formula	symmetry	method	result
TiMoP2	#164	DFT (r2SCAN)	abs(C_Q) for Mo 3.36 MHz; position of the highest-frequency peak in the molybdenum NQR spectrum 1.01 MHz; phosphorus electric field gradient (V_zz) -1.60 ×10²¹ V/m²; asymmetry parameter of the electric field gradient at P 0.00
TiTaAlC	#164	DFT (r2SCAN)	abs(C_Q) for Ta 694 MHz; position of the highest-frequency peak in the tantalum NQR spectrum 149 MHz; aluminum electric field gradient (V_zz) -4.25 ×10²¹ V/m²; asymmetry parameter of the electric field gradient at Al 0.00; abs(C_Q) for Al 15.1 MHz; position of the highest-frequency peak in the aluminum NQR spectrum 4.52 MHz
Ca2MnAsO6	#11	r2SCAN+U	abs(C_Q) for As 81.2 MHz; position of the highest-frequency peak in the arsenic NQR spectrum 46.3 MHz
KLi2MnBr6	P-1	r2SCAN+U+rVV10	abs(C_Q) for Li 0.064 MHz; position of the highest-frequency peak in the lithium NQR spectrum 0.032 MHz; manganese electric field gradient (V_zz) -2.66 ×10²¹ V/m²; asymmetry parameter of the electric field gradient at Mn 0.10; abs(C_Q) for Mn 21.2 MHz; position of the highest-frequency peak in the manganese NQR spectrum 6.36 MHz